Calculated properties

Crystal; Space group; Case; Method; Change in total magnetic moment of the cell on adding one B atom [μ_B]
IrSi64; R-3m, No. 166; interstitial boron atom; r²SCAN; 0.00